First-principles data

| Formula | Symmetry | Functional | Result |
|---|---|---|---|
| CdZn4SSe4 | I-4m2 | DFT-HSE06 | cell volume 471.0 Å³; number of formula units Z 2 |
| AgZn2Ga | R3m | DFT-r2SCAN | conventional cell volume (hexagonal axes) 190.0 Å³; number of formula units Z 3 |